compound, space group, system, functional, result
monoclinic C4H6S3, No. 14, -, r2SCAN+rVV10, C 2p electron count per atom (filled states) 3.2; H 1s electron count per atom (filled states) 0.7; normalized first moment of the occupied H 1s projected density of states about the VBM -5.55 eV; S 3p electron count per atom (filled states) 4.1; normalized first moment of the occupied S 3p projected density of states about the VBM -2.57 eV
C49-TiSi2 on N-terminated diamond(110), -, -, r2SCAN meta-GGA, interface energy 4.59 J/m2
tetragonal Ga2Cr2Er, No. 139, -, MACE-MPA-0 (machine-learned potential), volume 17.6 Å^3/atom
cubic ordered ZnTe0.75Se0.25, No. 215, Ge substitutional on Se (Ge_Se), "r2SCAN+rVV10, against HSE06's band edges", "EC − ED 1.84 eV; acceptor ionization energy ΔEA from the valence band edge 0.66 eV; min(ET − EV, EC − ET) for the deepest defect level 0.87 eV"
Y3Sc2In3, Immm, -, r2SCAN meta-GGA, absorptive part of the interband relative permittivity at 3 eV 13; absorptive part of the interband relative permittivity at 5 eV 5.7
tetragonal In3ZnPd4Sr2, No. 115, -, r2SCAN meta-GGA, unsigned quadrupole coupling constant (QCC) of Zn 13.0 MHz; highest pure quadrupole resonance frequency of zinc 3.91 MHz
cubic NaPF6, No. 225, conduction-band electrons, HSE06 + spin-orbit coupling, "Seebeck coefficient (1e+18 cm⁻³ doping, 600 K) -525 μV/K; Seebeck coefficient (1e+19 cm⁻³ doping, 600 K) -329 μV/K; Seebeck coefficient (1e+20 cm⁻³ doping, 600 K) -148 μV/K"
orthorhombic TiGeO4, No. 65, -, r2SCAN meta-GGA, rms displacement of Ti along the a axis at 298 K 0.069 angstrom; root mean square displacement (RMSD) of Ti along the crystallographic b axis at 298 K 0.063 angstrom; rms displacement of Ti along c at 298 K 0.061 angstrom; rms displacement of Ge along the a axis at 298 K 0.058 angstrom; root mean square displacement (RMSD) of Ge along the crystallographic b axis at 298 K 0.056 angstrom; rms displacement of Ge along c at 298 K 0.047 angstrom
arsenopyrite-type RuSbTe, -, "Br substitutional on Te (Br_Te), growth conditions most conducive to defect formation", r2SCAN with HSE06 band edges, ΔHf (EF = E_VBM + Eg/2) 1.31 eV
trigonal Zn2MgSb2, No. 164, -, r2SCAN meta-GGA, bulk elastic modulus 53 GPa
monoclinic Y4Se3S2, No. 12, -, r2SCAN+rVV10, E_f -2.23 eV/atom
monoclinic BiLaSrBaO6, No. 7, -, r2SCAN meta-GGA, Ba 5p electron count per atom (filled states) 5.9; normalized first moment of the occupied Ba 5p projected density of states about the VBM -10.26 eV; La 5d electron count per atom (filled states) 1.2; normalized first moment of the occupied La 5d projected density of states about the VBM -1.72 eV; La 4f electron count per atom (filled states) 0.2; normalized first moment of the occupied La 4f projected density of states about the VBM -1.01 eV
orthorhombic CoPS, No. 31, -, r2SCAN meta-GGA, electron effective mass me* along the c direction 0.75 mₑ; electron effective mass along the b axis 0.77 mₑ; effective electron mass in the a direction 0.96 mₑ
monoclinic CrTeSe, No. 11, -, r2SCAN+rVV10, DOS(EF) (with SOC) 0.42 per eV per atom
TiV3N4, Pm-3m, "(110) surface, ending in TiVN2 over V2N2", r2SCAN meta-GGA, electron work function 3.61 eV
hexagonal BaGe3, No. 194, -, r2SCAN meta-GGA, bulk elastic modulus 36 GPa
trigonal TaTiN, No. 156, -, "PBEsol+DMFT at 600 K, paramagnetic", DMFT mass enhancement 1.08; electronic specific heat coefficient γ per formula unit from dynamical mean-field theory 2.0 mJ/(mol K²); DMFT local moment μ_loc (instantaneous) 1.488 μB; long-time local moment from DMFT 0.06 μB; gap in the paramagnetic DMFT spectral function 0.0 eV
tetragonal ZnAgAu2, No. 123, "neutral Au-on-Zn antisite defect (Au_Zn), 32 atoms per supercell, pure elements as reference", SevenNet-0 (machine-learned potential), defect formation enthalpy ΔHf 0.46 eV
(001) triclinic RbKNa2Bi2Si2O13C2 surface, No. 2, -, "HSE06, as a correction to r2SCAN+rVV10", surface IP (HSE06) 4.52 eV; E_vac − EC (HSE06) -0.51 eV
orthorhombic NiV5, No. 65, at p = 3 GPa, r2SCAN meta-GGA, softest optical mode frequency at q = 0 (negative if unstable) 146.1 cm-1
triclinic C18H28Cl4N4O10S2Zn, No. 2, -, r2SCAN+rVV10, hull distance 275 meV/atom; cohesive energy 4.37 eV/atom; calculated density 1.81 g/cc
triclinic PdAg4F7, No. 1, -, r2SCAN meta-GGA, effective density of states for holes at T = 300 K 5.2e+20 cm^-3; spacing between the uppermost valence band and the next one of like spin 0.14 eV; energy separation between the spin-up and spin-down valence-band maxima 0.03 eV
monoclinic VZn2IO7, No. 7, -, r2SCAN meta-GGA, centre of the most intense infrared absorption band 658 cm-1; absolute infrared intensity of the most intense band 1318 km/mol; total infrared intensity 9370 km/mol; largest ωLO among the polar modes 961 cm-1
rhombohedral GaCsC2S6, No. 148, -, HSE06 hybrid DFT, calculated electronic band gap 1.46 eV